Computed values

(In2O3)0.29(ZnO)0.465(SnO2)0.245 glass; r2SCAN+rVV10 (remark: a learned potential made the glass); harmonic heat capacity (500 K) 0.456 J/(g K); harmonic heat capacity (600 K) 0.468 J/(g K)
PuFeC2 [P4/nmm]; r²SCAN; nearest neighbours (C–C) 1.43 Å; nearest neighbours (Fe–C) 2.17 Å; nearest neighbours (Pu–C) 2.38 Å
BaAu3Al2 [No. 63]; r²SCAN; states at the Fermi level per eV per atom of its element (Ba 5d) 0.74; states at the Fermi level per eV per atom of its element (Au 5d) 0.093; states at the Fermi level per eV per atom of its element (Al 3p) 0.54
C18H12Br4 [No. 2], +1.2% (001) biaxial strain; r2SCAN+D3(BJ) (remark: doubtful); hole mass (harmonic mean over directions) 0.592 m_e
Fr2TlCuF6 [No. 225]; r²SCAN; mean Bader basin volume (Fr) 36.1 Å³; mean Bader basin volume (Tl) 25.1 Å³; mean Bader basin volume (Cu) 7.2 Å³; mean Bader basin volume (F) 14.3 Å³
FeRuSb4 [P2/m]; r²SCAN; states at the Fermi level 0.24 per eV per atom
LaTeF [No. 187]; GGA-PBEsol; energy of formation -2.77 eV/atom
Sc2CoNi [No. 123]; r²SCAN; magnetisation 0.14 T; spin polarisation at Fermi level 42 %
Fm-3m PbS(110) on Pca21 HfO2(110); r2SCAN+rVV10 with HSE06 band edges; valence offset (film less substrate) 2.90 eV
lutetium pyrosilicate (Lu2Si2O7) [No. 14]; LDA; mean electron mass 0.46 m_e
Bi3InO6 [No. 148], bismuth self-interstitial; r2SCAN with HSE06 band edges (remark: further charges may be stable); zero phonon line (hole capture at charge +1) 1.78 eV; relaxation energy (hole capture at charge +1) 0.83 eV; mean phonon energy (hole capture at charge +1) 41 meV; lower bound on the Huang Rhys factor (hole capture at charge +1) 20.5; classical barrier to nonradiative capture (hole capture at charge +1) 0.27 eV; emission peak if radiative (hole capture at charge +1) 0.95 eV
beryllium aluminum silicate (Be3Al2Si6O18) [No. 192]; revTPSS; lattice constant a 9.263 Å; lattice constant c 9.276 Å; vs experimental value: a = 9.21, c = 9.17 Å (beryl, emerald variety)
pyrite-type lead dioxide, +1% (001) biaxial strain; AM05; energy relative to the unstrained cell 1.518 meV/atom; mean in-plane stress, positive in tension 1.907 GPa
La11Rh4Ag9 [Cmmm]; r²SCAN; resistivity times mean free path along worst axis 41.9 ×10⁻¹⁶ Ω m²
tungsten digermanide (WGe2) [No. 139], electron carriers; r2SCAN+SOC (remark: The undoped crystal's own electrons and holes change the coefficient by 10 μV/K or more up to 10²¹ per cm³ at 300 K, up to 10²¹ at 600 K and up to 10²¹ at 900 K, and the second set's often at heavier doping and lower temperature too. Those values hang on the overlap, and on giving electrons and holes the same relaxation time. HSE06 gives these bands no gap); highest power factor over relaxation time (300 K) 9.0 ×10¹⁰ W/(m K² s); highest power factor over relaxation time (600 K) 19 ×10¹⁰ W/(m K² s); highest power factor over relaxation time (900 K) 27 ×10¹⁰ W/(m K² s)
Ba6Fe8S15 [No. 87]; r²SCAN; elastic constant (C11) 81.4 GPa; elastic constant (C12) 26.1 GPa; elastic constant (C13) 30.8 GPa; elastic constant (C33) 78.0 GPa; elastic constant (C44) 25.7 GPa; elastic constant (C66) 17.0 GPa
SrPt2O4 [P-1]; HSE; theoretical band gap 0.00 eV
SrBi2ScO6 [No. 146]; HSE; sizes of the largest moments within atomic spheres (O) 0.16 μB; sizes of the largest moments within atomic spheres (Bi) 0.12 μB
Hf2Ni2Cu [No. 71]; r²SCAN; plasma frequency 4.25 eV; rms Fermi velocity 3.94 ×10⁵ m/s; resistivity times mean free path 11.7 ×10⁻¹⁶ Ω m²; lowest plasma frequency 2.79 eV; highest plasma frequency 5.75 eV; resistivity times mean free path along best axis 6.73 ×10⁻¹⁶ Ω m²
V3F10 [No. 51]; r2SCAN+U; nearest neighbours (V–F) 1.88 Å
CrFe3Ir12 [No. 123]; r²SCAN; volume 13.8 Å³/atom
La2Bi4O9 [No. 165]; HSE; electronic permittivity 5.17; refractive index 2.27; birefringence 0.037; reflectance below the gap 0.151; electronic polarisability 34.9 Å³ per formula unit
platinum silicide (PtSi), (100)-oriented film, t ≈ 8 Å, outermost Si atoms replaced with Ge; rev-vdW-DF2; density of states within about 0.2 eV of the Fermi level 0.443 states/eV per atom
La3Pt2Si4 [No. 12]; r²SCAN; bulk modulus 102 GPa
Nb2Rh5Si [No. 55]; r²SCAN; reflectance (450 nm) 57 %; reflectance (550 nm) 56 %; reflectance (633 nm) 55 %; reflectance (650 nm) 55 %
Cs3Ho2Br9 [No. 167]; r2SCAN+rVV10 and r2SCAN; electron Frohlich coupling 8.75; hole Frohlich coupling 6.56; mean longitudinal polar phonon 14 meV
FeAsSe [P21]; r2SCAN shifted to the HSE06 gap; theoretical onset above band gap 0.11 eV; onset of direct absorption at 10 per μm 1.84 eV; direct absorption at 589 nm 15 per μm; efficiency of an ideal solar cell 0.5 μm thick by direct absorption 26.2 %
HgZnS2 [No. 186]; r²SCAN; bulk modulus 66 GPa
Er2MgGe2 [No. 127]; HSE; undoped conductivity over relaxation time (a, 300 K) 140 ×10¹⁸ per Ω m s; undoped conductivity over relaxation time (a, 600 K) 140 ×10¹⁸ per Ω m s; undoped conductivity over relaxation time (a, 900 K) 140 ×10¹⁸ per Ω m s; undoped conductivity over relaxation time (c, 300 K) 260 ×10¹⁸ per Ω m s; undoped conductivity over relaxation time (c, 600 K) 260 ×10¹⁸ per Ω m s; undoped conductivity over relaxation time (c, 900 K) 260 ×10¹⁸ per Ω m s
Mn2SiO4 [Pnma]; r2SCAN0 (remark: in its own antiferromagnetic order); net moment 0.00 μB/atom
Sr2Ca2Sb2S [No. 139]; r2SCAN and r2SCAN+rVV10; static permittivity 26.3
Cu2HfTe2Se [No. 12], substitutional aluminum impurity at the hafnium site; HSE; transition level above valence band (0/-1) 0.02 eV; transition level below conduction band (0/-1) 0.86 eV